Q: What does r²SCAN give for La4NiZn3 in P4/mmm, #123?
A: The width of hyperbolic range is 0.00 eV and the mean interband ε2 from 800 to 2500 nm is 37.